Simulation summary

* tetragonal barium dioxide, +1.2% isotropic strain within the (001) plane: SevenNet-0 (machine-learned potential) min. optical phonon freq. at Γ (imag. as negative) 142.5 cm⁻¹
* Br1 F2 Ge1 K1 [P21/m, monoclinic]: r2SCAN+rVV10 volume 23.2 Å3/atom
* GaBP2 [R3m]: DFT (PBEsol) theoretical lowest direct bandgap 1.221 eV
* BaZnSb8 [P4/nmm], wavelength: 633, thickness: 10: DFT (PBEsol) lowest of the three principal plasma energies 1.34 eV, Ep,mid/Ep,max of the three principal plasma energies 1, reflectance R at λ = 633 nm 90 %, plasmonic quality factor −ε1/ε2 at 633 nm 3.25, CIELAB lightness 94, a* (CIE 1976 L*a*b*) 0.00
* In1 Rb1 [Fd-3m, cubic]: DFT (PBEsol) VRH Poisson's ratio 0.283, polycrystalline longitudinal sound velocity 2.344 km s⁻¹, transverse wave speed cT in a polycrystalline solid 1.291 km s⁻¹, ΘD (elastic) 132.5 K
* D022 vanadium trialuminide, under uniaxial strain of -2.4% in the [110] direction: r2SCAN meta-GGA min. optical phonon freq. at Γ (imag. as negative) 232.1 cm⁻¹
* K1 O1 Tl1 [C2/m, monoclinic]: HSE06 hybrid DFT theoretical lowest direct bandgap 2.47 eV
* magnesium dicarbide [I4/mmm, tetragonal]: DFT (PBEsol) min. optical phonon freq. at Γ (imag. as negative) 169.5 cm⁻¹, mean phonon thermal conductivity κph at a temperature of 300 K 15.84 W m-1 K-1, phonon thermal conductivity perpendicular to the c-axis at 300 K 4.896 W m-1 K-1, c-axis lattice thermal conductivity at 300 K 37.72 W m-1 K-1, direction-averaged lattice contribution to the thermal conductivity at 300 K with every element isotopically pure 16.12 W m-1 K-1
* Al1 As4 In3 [P-43m, cubic], +1.5% [110]/[001] shear strain: DFT (PBE) ⟨dNN⟩ 2.564 angstrom, min. Al–1NN distance 2.503 angstrom, maximum first-shell bond length around aluminum 2.518 angstrom
* α-titanium, -1.2% isotropic strain within the (0001) plane: spline MEAM (force field) elastic strain energy 3.477 meV atom⁻¹, direction-averaged in-plane stress σip (positive for tension) -2.730 GPa
* Li2La2Ge3 [Cmcm], wavelength: 633, thickness: 10: r2SCAN+rVV10 C* 2, total solar absorptance of a smooth, flat surface 54 %, light transmittance τv for a 10-nm-thick layer 25 %, hyperbolic bandwidth 0.00 eV
* B3 Sn1 [R-3m, rhombohedral]: DFT (PBEsol) bulk modulus B 134 GPa
* Be2 C1 Mn5 N1 [Pmm2, orthorhombic]: r2SCAN+rVV10 volumetric mass density 5.17 g/cm³, atomization energy per atom 4.31 eV/atom, electronic density of states at the Fermi level N(EF) 0.34 per eV per atom
* NiAs-type chromium(II) telluride: r2SCAN meta-GGA volumetric mass density 6.28 g/cm³, decomposition energy (negative if stable) 30 meV atom⁻¹, atomization energy per atom 3.25 eV/atom, electronic density of states at the Fermi level N(EF) 0.38 per eV per atom
* PbSb2O6-type strontium metaantimonate [P-31m, trigonal]: PET-OMat-S (machine-learned potential) min. optical phonon freq. at Γ (imag. as negative) 113.4 cm⁻¹, mean phonon thermal conductivity κph at a temperature of 300 K 8.194 W m-1 K-1, phonon thermal conductivity perpendicular to the c-axis at 300 K 10.42 W m-1 K-1, c-axis lattice thermal conductivity at 300 K 3.743 W m-1 K-1, direction-averaged lattice contribution to the thermal conductivity at 300 K with every element isotopically pure 8.242 W m-1 K-1
* Np1 Pd1 Te1 [P63/mmc, hexagonal]: DFT (PBE) formation energy -0.47 eV/atom